{"formula": "Bi3(TeO6)(BO3)", "sg": "P63", "xc": "r²SCANh", "conventional cell volume (Z = 2) [Å³]": 391.4, "volume per atom [Å³]": 13.98}
{"formula": "CaCoF6", "sg": "No. 166", "xc": "PBEsol", "remark": "doubtful", "volume of the conventional unit cell (hexagonal axes, Z = 3) [Å³]": 269.0}
{"formula": "O7Sr3TaTi", "sg": "No. 107", "xc": "r²SCAN", "volume of the unit cell [Å³]": 325.0, "number of formula units Z": 2, "volume per atom [Å³]": 13.54}
{"formula": "Au5Mg", "sg": "No. 12", "xc": "r²SCAN", "unit cell volume [Å³]": 209.0, "number of formula units Z": 2}
{"formula": "Hf2PbC", "sg": "P63/mmc", "xc": "SevenNet-0 (machine-learned potential)", "cell volume V [Å³]": 145.4, "number of formula units Z": 2, "volume per atom [Å³]": 18.17}
{"formula": "Y2Ir6Al3B", "sg": "P-6m2", "xc": "r²SCAN", "unit cell volume [Å³]": 193.0, "number of formula units Z": 1, "volume per atom [Å³]": 16.08}
{"formula": "MoO6V3", "sg": "No. 155", "xc": "r²SCAN+rVV10", "unit cell volume (hexagonal axes, Z = 6) [Å³]": 610.2}
{"formula": "CoOs", "sg": "No. 123", "xc": "r²SCAN", "volume of the conventional unit cell [Å³]": 24.76, "number of formula units Z": 1}